Simulation summary

With PET-OMat-S (machine-learned potential), we obtain for Rb2HOBr (P2_1/m) a volume of the conventional unit cell of 276.4 Å³ and a number of formula units Z of 2.